{"formula": "MoNi12Ge3", "sg": "P4/mmm", "xc": "r²SCAN", "⟨q_Bader⟩(Mo) [e]": 0.78, "⟨q_Bader⟩(Ni) [e]": -0.11, "⟨q_Bader⟩(Ge) [e]": 0.18}
{"formula": "hexagonal InGaO3", "sg": "P63/mmc", "case": "Sn on In's site", "xc": "r2SCAN with HSE06 band edges", "transition level ε(+/0) measured from the VBM [eV]": 3.25, "transition level ε(+/0) measured down from the CBM [eV]": 0.02}